First-principles data

With optB86b-vdW, we obtain for SrSn2Cl6 (space group P31m, No. 157) a volume of the conventional unit cell (9 atoms) of 228.2 Å³ and a volume per atom of 25.36 Å³. With r2SCAN meta-GGA, we obtain for NiPt (space group Pmmm, No. 47) a volume of the conventional unit cell of 158.6 Å³, a number of formula units Z of 6 and a volume per atom of 13.22 Å³.